Simulation summary

## Hg2As3P (space group P21)
r²SCAN results
density: 6.90 g/cm³
E_coh: 2.12 eV/atom

## trigonal Bi2LiMg2 (space group P-3m1)
r²SCAN+rVV10 results
density: 5.78 g/cm³
formation energy with respect to competing phases: 114 meV/atom
E_coh: 2.37 eV/atom
total density of states (TDOS) at E_F: 0.65 per eV per atom

## tetragonal BaFMnP (space group P4/nmm)
r²SCAN results
density: 4.87 g/cm³
formation energy with respect to competing phases: -18 meV/atom
E_coh: 4.63 eV/atom

## cubic AsBr6Cs2K (space group Fm-3m)
r²SCAN results
density: 3.75 g/cm³
formation energy with respect to competing phases: 38 meV/atom
E_coh: 2.73 eV/atom

## YRh2Si2 (space group I4/mmm)
r²SCAN results
density: 7.17 g/cm³
formation energy with respect to competing phases: -101 meV/atom
E_coh: 6.06 eV/atom
total density of states (TDOS) at E_F: 0.44 per eV per atom

## a-Se0.59As0.31Ge0.1
r²SCAN+rVV10 results
remark: a learned potential made the glass
density: 4.397 g/cm³
Young's modulus E: 16.010 GPa
⟨CN⟩: 2.510
average bond distance: 2.418 Å
energy of formation ΔE_f: -0.085 eV/atom

## cubic Ga3LiTe5 (space group P2_13)
r²SCAN+rVV10 results
density: 5.40 g/cm³
formation energy with respect to competing phases: 26 meV/atom
E_coh: 3.09 eV/atom

## NaLiCdSiSe4 (space group Pc)
r²SCAN+rVV10 results
density: 3.95 g/cm³
formation energy with respect to competing phases: 9 meV/atom
E_coh: 3.40 eV/atom

## GeTeSe (space group C2/m)
r²SCAN+rVV10 results
remark: elastically unstable
density: 5.33 g/cm³
expt.: GeTeSe (β): density = 5.2 g/cm³ (phase obtained by shock compression)

## Ti3VO8 (space group C222)
r²SCAN+U results
density: 3.90 g/cm³

## tetragonal Be4CF2Mg2N2 (space group I4/mmm)
r²SCAN results
density: 2.77 g/cm³
formation energy with respect to competing phases: 234 meV/atom
E_coh: 4.86 eV/atom
total density of states (TDOS) at E_F: 0.05 per eV per atom

## monoclinic MoN5Ti3 (space group C2/m)
r²SCAN results
density: 5.80 g/cm³
E_coh: 6.31 eV/atom
total density of states (TDOS) at E_F: 0.222 per eV per atom

## cubic Ga17Ru7Zr6 (space group Fm-3m)
r²SCAN results
density: 8.55 g/cm³
formation energy with respect to competing phases: -7 meV/atom
total density of states (TDOS) at E_F: 0.31 per eV per atom

## cubic CoNiZr2 (space group Fm-3m)
r²SCAN results
density: 7.58 g/cm³
formation energy with respect to competing phases: 85 meV/atom
E_coh: 5.49 eV/atom
total density of states (TDOS) at E_F: 0.79 per eV per atom

## triclinic S12Te2W3 (space group P1)
r²SCAN+D4 results
density: 4.71 g/cm³
formation energy with respect to competing phases: 64 meV/atom

## orthorhombic Ba3CaSi2 (space group Ibam)
optB86b-vdW results
density: 3.96 g/cm³
formation energy with respect to competing phases: 49 meV/atom
total density of states (TDOS) at E_F: 0.03 per eV per atom

## tetragonal Cl4FNa2Ti (space group P4/mmm)
HSE06 results
density: 2.240 g/cm³
mean nearest-neighbour distance: 2.475 Å
cell length a: 6.975 Å
c: 3.880 Å
mean distance d_avg of the 16 nearest atoms from the Na site: 3.488 Å

## non-crystalline 55.7Al₂O₃-33Y₂O₃-11.3SiO₂ (mol%)
a learned potential results
density: 3.784 g/cm³
atom density: 78.748 atoms/nm³
⟨CN_cation⟩: 5.100

## amorphous Ge45Se55
r²SCAN+rVV10 results
remark: a learned potential made the glass
density: 4.62 g/cm³

## orthorhombic Hg2O7Ta2 (space group Imma)
r²SCAN results
density: 10.08 g/cm³
formation energy with respect to competing phases: 37 meV/atom
E_coh: 5.45 eV/atom

## a-Al0.74Si0.26O1.63
r²SCAN+rVV10 results
remark: a learned potential made the glass
density: 2.899 g/cm³
Young's modulus E: 125.586 GPa
⟨CN_cation⟩: 4.441
average bond distance: 1.771 Å
energy of formation ΔE_f: -3.123 eV/atom

## amorphous Hf69Zn31 oxide
r²SCAN+rVV10 results
remark: a learned potential made the glass
density: 8.654 g/cm³
Young's modulus E: 128 GPa
⟨CN_cation⟩: 5.81
average bond distance: 2.081 Å
energy of formation ΔE_f: -3.22 eV/atom

## RhVO4 (space group P2/c)
SCAN results
density: 6.14 g/cm³
total density of states (TDOS) at E_F: 0.05 per eV per atom

## Hf15MoO32 (space group Cm)
r²SCAN results
density: 11.46 g/cm³
formation energy with respect to competing phases: 138 meV/atom
E_coh: 7.56 eV/atom

## rhombohedral Al2Mg3Se6 (space group R-3m)
r²SCAN results
density: 3.92 g/cm³
formation energy with respect to competing phases: 22 meV/atom
E_coh: 3.76 eV/atom

## a-Si0.54Al0.22B0.17P0.07O1.84
r²SCAN+rVV10 results
remark: a learned potential made the glass
density: 2.228 g/cm³
Young's modulus E: 62.808 GPa
⟨CN_cation⟩: 3.890
average bond distance: 1.613 Å
energy of formation ΔE_f: -2.872 eV/atom

## monoclinic K4(C4H4O6)2·H2O (space group C2)
r²SCAN+rVV10 results
density: 2.07 g/cm³
formation energy with respect to competing phases: 124 meV/atom
E_coh: 4.75 eV/atom

## monoclinic Mn3O9Si2 (space group Cm)
r²SCAN+U+rVV10 results
density: 3.82 g/cm³
formation energy with respect to competing phases: 80 meV/atom

## cobalt-tantalum metallic glass (80 at.% Co and 20 at.% Ta)
r²SCAN results
remark: a learned potential made the glass
density: 11.3 g/cm³

## orthorhombic SbScV (space group Pnma)
r²SCAN results
density: 5.93 g/cm³

## a-La0.46Hf0.4Sc0.14O1.7
r²SCAN+rVV10 results
remark: a learned potential made the glass
density: 7.20 g/cm³

## GaNbWO6 (space group P21)
r²SCAN results
density: 7.54 g/cm³
formation energy with respect to competing phases: 55 meV/atom
E_coh: 6.17 eV/atom